| crystal | symmetry | functional | result |
|---|---|---|---|
| Hf7Ir6Mo2Ti | #5 | MACE-MPA-0 (machine-learned potential) | cell volume 551.8 Å³; number of formula units Z 2 |
| CsNpTe3Tl | #11 | r2SCAN+rVV10 | cell volume 475.0 Å³; number of atoms in the cell 12 |